Simulation summary

With PBE0, we obtain for the Ca(Hf)-Mg(Hf) associate in monoclinic HfO2 (remark: the host may rearrange around Ca_Hf–Mg_Hf(-2); Ca_Hf–Mg_Hf(-4) may not be converged) an E(−4/−2) - E_VBM of 2.45 eV.

Calculations on the Ca(Zr)-Ga(Zr) associate in monoclinic ZrO2 in No. 14 with hybrid DFT (HSE06) (remark: the host may rearrange around Ca_Zr–Ga_Zr(+1); a lower state of Ca_Zr–Ga_Zr(+1) may be missing; the host may rearrange around Ca_Zr–Ga_Zr(0); a level of Ca_Zr–Ga_Zr may be missing) yield an E(0/+1) - E_VBM of 0.64 eV and an E_CBM - E(0/+1) of 4.57 eV.

With r2SCAN with HSE06 band edges, we obtain for a Cd(i) center in Cd3ZnS4 in No. 215 (remark: further charges may be stable) an E(0/+2) - E_VBM of 2.05 eV and an E_CBM - E(0/+2) of 0.28 eV.

With hybrid DFT (HSE06), we obtain for Bi on Ta's site in amorphous Ta2O5 (mean over sites) (remark: this method failed its lab check; a learned potential made the glass; often metastable) an E(−3/−2) - E_VBM of 4.88 eV and an E_CBM - E(−3/−2) of 0.00 eV.

With hybrid DFT (HSE06), we obtain for a Li(Zn) center in ZnWO3F2 in No. 63 (remark: further charges may be stable) an E(−1/0) - E_VBM of 1.02 eV and an E_CBM - E(−1/0) of 4.02 eV.

With hybrid DFT (HSE06), we obtain for W on Si's site in amorphous Si3N4 (mean over sites) (remark: this method failed its lab check in oxides; a learned potential made the glass) an E(+1/+2) - E_VBM of 0.89 eV, an E_CBM - E(+1/+2) of 3.32 eV, an E(0/+1) - E_VBM of 1.96 eV, an E_CBM - E(0/+1) of 2.25 eV, an E(−1/0) - E_VBM of 2.66 eV and an E_CBM - E(−1/0) of 1.55 eV.

Calculations on a Ce(Si) center in a-SiO (atomic ratio Si:O = 33.3:66.7) (mean over sites) with hybrid DFT (HSE06) (remark: this method failed its lab check; a learned potential made the glass; HSE06 spreads holes too much in silica) yield an E(0/+1) - E_VBM of 0.74 eV, an E_CBM - E(0/+1) of 6.75 eV, an E(−1/0) - E_VBM of 4.59 eV and an E_CBM - E(−1/0) of 2.91 eV.

Calculations on a Mg(Ga) center in GaAl7N8 in No. 8 with DD-RSH-CAM (remark: further charges may be stable) yield an E(−1/0) - E_VBM of 1.31 eV and an E_CBM - E(−1/0) of 4.74 eV.

With hybrid DFT (HSE06), we obtain for a Si(Ta) center in orthorhombic Ta3N5 (site 8f at 0 0.13 0.56) (remark: further charges may be stable) an E(−1/+3) - E_VBM of 1.13 eV and an E_CBM - E(−1/+3) of 1.10 eV.

Calculations on a Va(Ge) center in BaGeSiS4 in No. 11 with r2SCAN+rVV10 with HSE06 band edges yield an E(0/+2) - E_VBM of 0.71 eV, an E_CBM - E(0/+2) of 2.69 eV, an E(−2/0) - E_VBM of 1.24 eV and an E_CBM - E(−2/0) of 2.16 eV.

Calculations on Sb on Te's site in Ga4GeSb2Te in I-42m with r2SCAN+rVV10 with HSE06 band edges yield an E(−1/0) - E_VBM of 0.01 eV and an E_CBM - E(−1/0) of 0.90 eV.

With r2SCAN with HSE06 band edges, we obtain for a Va(Cd) center in MgCd2ZnO4 in No. 74 (site 4a at 0 0 0) an E(−2/−1) - E_VBM of 0.55 eV and an E_CBM - E(−2/−1) of 1.37 eV.